Calculated properties

formula & theory & unit cell volume (Z = 1) [Å³] \\
\hline
B2 IrAl & hybrid DFT (HSE06) & 26.66 \\